Computed values

compound, space group, case, method, remark, result, expt.
BaSn4, Cmcm, -, r²SCAN, -, (ρλ)_max (worst transport axis) 19.5 ×10⁻¹⁶ Ω m², -
V2Se3, "P1, #1", -, r²SCAN, -, V/N 21.0 Å³ per atom, -
Cs2NpI5Br, "I4mm, #107", -, r2SCAN+U, -, V/N 47.1 Å³ per atom, -
bismuth pyrotitanate (Bi2Ti2O7), "C2/m, #12", "chlorine atom occupying an oxygen lattice site, site 8j at 0.23 0.33 0.74", r2SCAN with HSE06 band edges, further charges may be stable, number of unpaired electrons in the +1 charge state 0.00; number of unpaired electrons in the 0 charge state 1, -
chalcopyrite silver aluminium sulfide, "I-42d, #122", +1% biaxial strain in the (100) plane, B1WC, -, theoretical band gap 2.99 eV, "unstrained AgAlS2 (chalcopyrite, I-42d): band gap = 3.13 eV"
LiCr2IO6, R3, -, PBEsol, -, formation energy from the elements -1.47 eV/atom, -
Tl5CoCl8, I-4m2, -, r2SCAN+U+rVV10, -, magnitude of m_s(Co) with SOC 2.82 μ_B, -
SbAs3O6, "P213, #198", temperature: 300, r²SCAN, -, "lattice contribution to the thermal conductivity at 300 K, maximized over direction (Boltzmann equation, r2SCAN functional) 0.38 W m⁻¹ K⁻¹; directionally averaged lattice thermal conductivity κ_l at 300 K for a monoisotopic composition (Peierls–Boltzmann equation, r2SCAN) 0.38 W m⁻¹ K⁻¹; r2SCAN BTE 4ph share of heat-carrying phonon scattering at T = 300 K 21.0 %; Λ at κ_cum/κ_L = 0.5 (r2SCAN phonon BTE, 300 K) 2.4 nm; lattice contribution to the thermal conductivity along a at 300 K (Boltzmann transport, r2SCAN functional) 0.38 W m⁻¹ K⁻¹; b-axis lattice thermal conductivity at 300 K from the Boltzmann transport equation with r2SCAN 0.38 W m⁻¹ K⁻¹", -
C8H18Cl2Cu2S2, "P21/c, #14", -, r2SCAN+rVV10, -, single-crystal elastic constant C44 14.7 GPa; single-crystal elastic constant C55 15.5 GPa; single-crystal elastic constant C66 12.6 GPa; single-crystal elastic constant C15 -0.5 GPa; single-crystal elastic constant C25 8.3 GPa; single-crystal elastic constant C35 -2.9 GPa, -
BaCuGaF6, C2, holes, HSE06 + SOC, "The holes are so heavy that they may hop rather than move in bands, which the calculation assumes", peak relaxation-time-normalized power factor at 300 K 4.8 ×10¹⁰ W/(m K² s); peak relaxation-time-normalized power factor at 600 K 3.3 ×10¹⁰ W/(m K² s); peak relaxation-time-normalized power factor at 900 K 2.4 ×10¹⁰ W/(m K² s), -
marcasite chromium diantimonide, -, -, r²SCAN, -, Sb NQCC (absolute value) 377 MHz; highest nuclear quadrupole resonance frequency of antimony 113 MHz, -
CuCdPu2O8, "Cmmm, #65", -, r2SCAN+U, -, convex hull distance ΔE_hull 150 meV/atom; ρ_calc 8.45 g/cc, -
Zn4V2O9, "P21, #4", "neutral vanadium monovacancy, site 2a at 0.47 0.68 0.97, V-rich", r²SCAN, -, ΔE_f without atomic relaxation 16.76 eV; Δμ_tot 1 μ_B, -
Sc2CoInC, "P4/mmm, #123", -, r²SCAN, -, site-averaged Co spin moment (incl. induced contributions) 2.03 μ_B, -
CuCoGaO4, "Imma, #74", -, r2SCAN+U, -, V_zz(Cu) -1.69 ×10²¹ V/m²; η_Q(Cu) 0.20; Cu NQCC (absolute value) 8.97 MHz; highest nuclear quadrupole resonance frequency of copper 4.51 MHz; V_zz(Co) -3.31 ×10²¹ V/m²; η_Q(Co) 0.01, -
BeSi2Sb2, "C2, #5", -, r2SCAN+rVV10, -, V/N 23.3 Å³ per atom, -
La12YAl3, P4/mmm, -, r²SCAN, -, hyperbolic bandwidth 0.00 eV; average imaginary part of the interband relative permittivity (800–2500 nm) 54, -
V4Si4O13, P-1, -, r2SCAN+U shifted to the HSE06 gap, -, static index of refraction (electronic only) 2.09; electronic contribution to the dielectric constant 4.37; 589 nm refractive index 1.70; long-wavelength Δn 0.443; birefringence at a wavelength of 589 nm 0.821; photon energy hν at the 1 per micron onset of direct absorption 1.15 eV, -
Mo2Te3Se, Pm, -, r2SCAN+rVV10, -, B_0 39 GPa, -
Hf2CoN2 (001) surface, "I4/mmm, #139", 17.4 Å film, PBEsol, -, average nearest-neighbour interatomic distance 2.043 angstrom; film thickness measured between the outermost atomic centers 15.53 angstrom; shortest interatomic distance 1.914 angstrom, -
Al2CrO5, "C2/c, #15", -, r2SCAN+U, -, E_VBM − E_VBM(opposite spin) 0.65 eV; opposite-spin conduction band edge above the CBM 1.79 eV, -
Fe3Cr2V(PO4)6, "P1, #1", -, r2SCAN+U shifted to the HSE06 gap, -, theoretical blueshift of the absorption onset from the bandgap 0.03 eV; photon energy hν at the 10 per micron onset of direct absorption 4.44 eV; absorption coefficient at 589 nm from direct transitions 0.00 per μm; ideal solar cell efficiency for a 0.5 μm thick absorber with direct absorption only 8.6 %, -
Zr2Co3Ni, "R-3m, #166", -, r²SCAN, -, (ρλ)_max (worst transport axis) 12.3 ×10⁻¹⁶ Ω m²; spin polarisation of the current 15 %, -
Na2BaOTe, "P4/mmm, #123", -, r2SCAN+rVV10, -, c-axis hole effective mass 0.29 m₀, -
BaBiAlS4, "P21/m, #11", CB electrons, HSE06 + SOC, -, thermopower S with 1e+18 carriers/cm³ at 300 K -684 μV K⁻¹; thermopower S with 1e+19 carriers/cm³ at 300 K -486 μV K⁻¹; thermopower S with 1e+20 carriers/cm³ at 300 K -291 μV K⁻¹; thermopower S with 1e+21 carriers/cm³ at 300 K -103 μV K⁻¹, -
Ba2EuNpO6, "P21/c, #14", -, HSE06, -, theoretical smallest valence-to-conduction band separation at the same k-point 1.37 eV, -
Na2LiAlI4, "I4/mmm, #139", -, r²SCAN, -, effective mass of electrons 0.22 m₀, -
Sr2PdSi2, "C2/m, #12", -, r²SCAN, -, ratio of absorption cross-section to particle volume for a small sphere suspended in water at wavelengths of 400 to 700 nm 23 μm²/μm³; ratio of absorption cross-section to particle volume for a small sphere suspended in water at wavelengths of 700 to 1350 nm 7.9 μm²/μm³, -
CaSnI4, C2/m, -, vdW-DF-cx, -, Hill shear modulus 8.43 GPa; Hill Young's modulus E_H 21.28 GPa; Poisson's ratio from the Hill-averaged bulk and shear moduli 0.262, -
Lu6WO12, "R-3, #148", -, r²SCAN, -, root-mean-square displacement of lutetium along the c axis at 298 K 0.064 angstrom; 298 K rms displacement ⟨u_⊥c²⟩^(1/2) of lutetium atoms 0.068 angstrom; root-mean-square displacement of tungsten along the c axis at 298 K 0.056 angstrom; 298 K rms displacement ⟨u_⊥c²⟩^(1/2) of tungsten atoms 0.055 angstrom; root-mean-square displacement of oxygen along the c axis at 298 K 0.076 angstrom; 298 K rms displacement ⟨u_⊥c²⟩^(1/2) of oxygen atoms 0.081 angstrom, -
Cu2ZnSiTe2S2, C2, "Al on Si's site, in the growth that favours it most", r2SCAN with HSE06 band edges, -, "defect formation energy ΔH_D,q (q = 0, E_F = E_V) 0.98 eV; defect formation energy ΔH_D,q (q = -1, E_F = E_V) 1.06 eV", -
TiSi2O6, "C2/c, #15", "fluorine atom occupying an oxygen lattice site, site 8f at 0.14 0.24 0.22", r2SCAN with HSE06 band edges, further charges may be stable, ZPL position for hole capture by a center of charge 0 3.97 eV; Franck–Condon shift for hole capture at charge 0 0.89 eV; mean phonon energy ħω for hole capture at q = 0 91 meV; lower bound on the Huang–Rhys factor S for hole capture in charge state 0 9.7; classical NMP hole-capture barrier (initial charge state 0) 2.67 eV; PL peak position for radiative hole capture by the 0 charge state 3.08 eV, -